Calculated properties

hybrid DFT (HSE06) gives Li incorporated on the Zn sublattice (Li_{Zn}) in Zn3CaO4 (Cm, no. 8) (Wyckoff position 2a (0.24, 0, 0.89)) (remark: further charges may be stable) an E(+/-) - E_VBM of 0.73 eV and an E_CBM - E(+/-) of 2.29 eV.